Simulation summary

K₃GdF₆ [No. 14] was studied in r2SCAN, where its unit-cell volume (Z = 2) equals 377.4 Å³.
FePd₃ [No. 194] was studied in r2SCAN, where its unit-cell volume (Z = 4) equals 230.4 Å³.
Within r2SCAN, Al(SO₄)F [No. 15] is found to have a unit-cell volume of 306.0 Å³ and a number of atoms in the cell of 28.
Within r²SCAN+U, ScAl₂Mo₃O₉ [No. 147] is found to have a unit-cell volume of 322.5 Å³, a number of formula units Z of 2 and a volume per atom of 10.75 Å³.
Within PBEsol, Ag₂GeO₃ (silver metagermanate) [No. 36] is found to have a unit-cell volume of 335.4 Å³ and a number of atoms in the cell of 24.
Within HSE06, HfZrCS [No. 160] is found to have a unit-cell volume (hexagonal axes) of 180.3 Å³ and a number of atoms in the cell of 12.
Within PET-OMAD-S (machine-learned potential), ZrTiSi₄ [No. 38] is found to have a unit-cell volume (12 atoms) of 181.3 Å³ and a volume per atom of 15.11 Å³.
BaZn₂Sb₂ [No. 62] was studied in r2SCAN, where its unit-cell volume (20 atoms) equals 558.4 Å³ and its volume per atom equals 27.92 Å³.
CdAl₄As₄Se [No. 160] was studied in HSE06+D3, where its unit-cell volume (hexagonal axes, Z = 3) equals 691.2 Å³.
Within MACE-MPA-0 (machine-learned potential), BaSr₃O₄ [No. 65] is found to have a unit-cell volume of 298.0 Å³ and a number of formula units Z of 2.
Co₄Cu₅AgAl₄ [No. 2] was studied in PBEsol, where its unit-cell volume (Z = 1) equals 167.8 Å³.
Within r²SCAN+rVV10, Ta₂WSeS₅ [No. 8] is found to have a unit-cell volume (Z = 2) of 349.4 Å³.